First-principles data

formula, symmetry, case, method, result
monoclinic Cu₂HfSe₃, C2/m, -, r2SCAN, nearest neighbours (Cu–Se) 2.40 Å; nearest neighbours (Hf–Se) 2.55 Å
rhombohedral Ca₄Al₂Si₂O₁₁, R-3c, (11-23) facet, r2SCAN, surface energy 1.44 J/m2